compound & symmetry & theory & CIELAB lightness & redness (a*) & CIELAB b* & chroma C* \\
\hline
Li2SbSe3 & C2/m & DFT (r2SCAN) & 57 & 7 & -9 & 12 \\
MgAu3 & I4/mmm, #139 & DFT (r2SCAN) & 86 & 4 & 10 & 11 \\
CaZnGa & P-6m2 & DFT (r2SCAN) & 83 & 3 & 16 & 16 \\
MgNb2Ir3 & P4/mmm, #123 & DFT (r2SCAN) & 80 & -2 & -1 & 3 \\
AuSn2Bi & Cmcm, #63 & r2SCAN+rVV10 & 90 & -2 & 1 & 2 \\
Mg4Ag3In2 & C2/m, #12 & DFT (r2SCAN) & 91 & 0.00 & 1 & 1 \\
LaYSi3 & Cmcm, #63 & DFT (r2SCAN) & 77 & -1 & 11 & 11 \\
SrAg2ZnSn & Imm2, #44 & DFT (r2SCAN) & 86 & -5 & 4 & 6 \\
Ti3Ge & Pmmn, #59 & DFT (r2SCAN) & 78 & -1 & 4 & 4 \\
Y8Bi3AsTe4 & R-3m & r2SCAN+rVV10 & 62 & -3 & -3 & 4 \\
Li2IrGa & F-43m, #216 & DFT (r2SCAN) & 84 & -2 & 5 & 5 \\
FeNiPt4 & Cmmm, #65 & DFT (r2SCAN) & 87 & -1 & 2 & 2 \\
LiEu2H4 & I4/mmm, #139 & DFT (r2SCAN) & 60 & 0.00 & 7 & 7 \\
MgTiRh2 & Fm-3m, #225 & DFT (r2SCAN) & 74 & -4 & -6 & 7 \\
La3AgZn2 & P4/mmm & DFT (r2SCAN) & 81 & -2 & 0.00 & 2 \\
La2BeSb4 & P-4m2, #115 & r2SCAN+rVV10 & 71 & 2 & 1 & 2 \\
Cu5Au5In2 & C2/m, #12 & DFT (r2SCAN) & 83 & 5 & 6 & 8 \\
MgPd4Ag & C2/m, #12 & DFT (r2SCAN) & 80 & 0.00 & 1 & 1 \\
SrCu3S3 & P63/m & DFT (r2SCAN) & 40 & 3 & -11 & 11 \\
Ni2CuAl & Fm-3m, #225 & DFT (r2SCAN) & 80 & 0.00 & 6 & 6 \\
VWMn2 & P4/mmm, #123 & DFT (r2SCAN) & 75 & 1 & 0.00 & 1 \\
LaIrIn2Bi & P4/mmm, #123 & r2SCAN+rVV10 & 78 & -1 & 1 & 1 \\
Zr3GeAs2 & Immm, #71 & DFT (r2SCAN) & 72 & -2 & -3 & 4 \\
NiAuZn & Cm, #8 & DFT (r2SCAN) & 79 & 2 & 1 & 2 \\
BaRhAl9 & P63/mmc & DFT (r2SCAN) & 84 & 1 & 0.00 & 1 \\
Y2RhIr4Ge3 & P-4m2, #115 & DFT (r2SCAN) & 76 & 1 & 2 & 2 \\
Ba2ZnSi & P2_1/m, #11 & DFT (r2SCAN) & 69 & 0.00 & -4 & 4 \\
Sr2Rh2Cu15 & R-3m, #166 & DFT (r2SCAN) & 83 & -2 & 3 & 4 \\
TiS5 & Cmcm, #63 & r2SCAN+rVV10 & 70 & -5 & 1 & 5 \\
La2IrPt3Ga4 & P-4m2, #115 & DFT (r2SCAN) & 77 & -1 & 3 & 3 \\
BaLaPd4 & F-43m, #216 & DFT (r2SCAN) & 77 & -4 & 4 & 6 \\
Gd2HfN3 & P-3m1, #164 & DFT (r2SCAN) & 39 & 3 & -24 & 24 \\